r2SCAN predicts that Cd₃BeTe₄ in #121 has a unit cell volume of 507.0 Å³, a number of atoms in the cell of 16 and a volume per atom of 31.69 Å³.

HSE06 predicts that Cu₄B₄TeSe₇ in #1 has a conventional cell volume of 281.4 Å³, a number of formula units Z of 1 and a volume per atom of 17.59 Å³.

r2SCAN gives Cs3GaSe3 in P21/c a unit cell volume of 1088 Å³ and a number of atoms in the cell of 28.

PBEsol gives Zr₂TiMoSi₈ in #3 a unit cell volume of 178.1 Å³ and a number of formula units Z of 1.

PBEsol gives L12 HfAl3 in Pm-3m a cell volume (Z = 1) of 66.67 Å³ and a volume per atom of 16.67 Å³.

PBEsol predicts that Sc₂Zr₃Zn₂ in #160 has a cell volume V (hexagonal axes, 21 atoms) of 420.4 Å³.

MACE-MPA-0 (machine-learned potential) gives YV2Co2 in I4/mmm (remark: doubtful: it relaxed to a cell whose proportions differ from the given one's by over 8%) a conventional cell volume (Z = 2) of 157.3 Å³.

r2SCAN gives YFeNi4 in Cmmm a conventional cell volume (12 atoms) of 163.3 Å³.

r²SCAN+U predicts that SrCu₂O₄ in #88 has a conventional cell volume (Z = 4) of 336.0 Å³.

r²SCANh predicts that NbSb₃₁O₄₈ in #1 has a unit cell volume (Z = 1) of 1358 Å³ and a volume per atom of 16.97 Å³.

PBE gives Fe₃CoN in #221 a volume of the unit cell (Z = 1) of 53.45 Å³.

r²SCAN+U+rVV10 predicts that nickel(II) perchlorate in #148 has a unit-cell volume (hexagonal axes) of 407.9 Å³, a number of formula units Z of 3 and a volume per atom of 12.36 Å³.

LDA predicts that TaWCSi in R3m has a volume of the unit cell (hexagonal axes, Z = 3) of 157.5 Å³.

PET-OMAD-S (machine-learned potential) predicts that In₂Ga₃Sc₃N₈ in #6 has a cell volume (16 atoms) of 213.7 Å³.

LDA gives cubic perovskite barium lead oxide a unit cell volume of 76.42 Å³ and a number of formula units Z of 1.

r2SCAN gives Li₂RaGeTe₂Se₂ in #42 a cell volume of 963.0 Å³ and a number of atoms in the cell of 32.

optB86b-vdW predicts that PbBi(OH)Te₂·2H₂O in #8 has a unit-cell volume of 429.4 Å³ and a number of formula units Z of 2.

SCAN predicts that Ba₄Sb₂O in #63 has a volume of the conventional unit cell (Z = 4) of 1019 Å³ and a volume per atom of 36.38 Å³.

r2SCAN gives ScAlCO in #166 a unit cell volume (hexagonal axes) of 278.4 Å³ and a number of atoms in the cell of 24.

PBEsol gives SnSiS4 in I-4 a unit cell volume of 294.6 Å³ and a number of formula units Z of 2.

SevenNet-l3i5 (machine-learned potential) predicts that B₄P₃N in #215 has a unit cell volume (8 atoms) of 81.41 Å³ and a volume per atom of 10.18 Å³.

r²SCAN+D3(BJ)-ATM gives CaF2 in Fm-3m a conventional cell volume (Z = 4) of 159.6 Å³.

PBEsol predicts that KLaSn₂O₆ in #123 has a unit-cell volume (10 atoms) of 134.0 Å³.

PET-OMat-S (machine-learned potential) predicts that Pt₃Ni₄ in #12 has a unit cell volume (14 atoms) of 183.2 Å³.